Calculated properties

compound  symmetry  functional  hyperbolic bandwidth [eV]  mean imaginary part of the interband dielectric function from 800 to 2500 nm
Mg5PdAu2  Pbam  DFT (r2SCAN)  0.00  48